Compound & Symmetry & Method & Result \\
\hline
Sc$_{3}$MgN (scandium magnesium nitride) & Cm & r²SCAN & C46 -9.9 GPa \\
Ag$_{2}$CdSnTe$_{4}$ (silver cadmium tin telluride) & I$\bar{4}$2m & r2SCAN+rVV10 & C11 54.0 GPa; C12 39.8 GPa; C13 39.2 GPa; C33 54.8 GPa; C44 17.7 GPa; C66 18.6 GPa \\
Cu$_{2}$CdGeTeSe$_{3}$ & Cm & r2SCAN+rVV10 & C46 -0.5 GPa \\
Ba$_{3}$Ho$_{4}$O$_{9}$ (barium holmium oxide) & R32 & r²SCAN & C11 199 GPa; C12 88.4 GPa; C13 60.2 GPa; C33 221 GPa; C44 42.5 GPa; C14 -5.1 GPa \\